PBEsol gives IrCoGa2 [P4/mmm] a total magnetization per formula unit of 0.24 μB.

r²SCAN predicts that Al3B2 [Pn-3m] has a magnetic moment of 0.19 μB per formula unit.

r²SCAN gives niccolite (AsNi) a magnetic moment of 0.00 μB/formula unit.

r²SCAN gives Sr2Ag2IrO6 [C2/m] a total magnetic moment of 0.00 μB per formula unit.

r²SCAN gives Ce₃ErEuN₅ [P-1, #2] (remark: 4f moments left out) a total spin moment per formula unit of 8.46 μB.

PBEsol+U gives NiPtF6 [R-3] a magnetic moment per formula unit of 2.0 μB.

WC gives Cu₄Sc₃Ti [P4/mmm, #123] (remark: other calculations of this phase find no net moment) a magnetic moment of 0.75 μB/formula unit.

r²SCAN predicts that BPrPt₃ [P4mm, #99] (remark: 4f moments left out) has a total magnetic moment per formula unit of 0.00 μB.

r2SCAN+rVV10 predicts that BaMg2Pt [Cmcm] has a magnetic moment of 0.00 μB per formula unit.

optB86b-vdW predicts that cubic Laves phase Co₂Nb has a net magnetic moment of 0.00 μB per formula unit.

BLYP gives MgPt4Ni2Pd2 [Imm2] (remark: another spin order may be lower) a magnetic moment of 1.27 μB/formula unit.

r²SCAN gives NbNi₆Te₂ [I4mm, #107] a magnetic moment per formula unit of 0.00 μB.